Calculated properties

Sr3CaS3O in Amm2 | MACE-MPA-0+D3(BJ) (machine-learned potential) | volume of the unit cell (16 atoms) 374.6 Å³
Co2CuAl in C2/c, monoclinic | PBEsol | cell volume V (Z = 4) 180.0 Å³ | volume per atom 11.25 Å³